Computed values

Formula & Space group & Method & Volume of the unit cell (hexagonal axes) [Å³] & Number of atoms in the cell \\
\hline
LaGa2BO6 & R32 & GGA-PBE & 335.1 & 30 \\